## NbNiAs (space group Pnma)
HSE06+SOC results
intrinsic carrier density at 300 K: 2.3e+20 per cm³
intrinsic carrier density at 600 K: 3.4e+20 per cm³
intrinsic carrier density at 900 K: 5.2e+20 per cm³

## HoBi2O4Br (space group P4/mmm, No. 123)
r2SCAN+SOC results
intrinsic carrier density at 900 K: 2.7e+15 per cm³